GAM gives Al1 As6 B1 Ga1 In3 [Cm, monoclinic] an enthalpy of mixing ΔH$_{mix}$ from the Cm end members GaAl$_{4}$BAs$_{6}$ and GaIn$_{4}$BAs$_{6}$ of -10.10 meV/atom.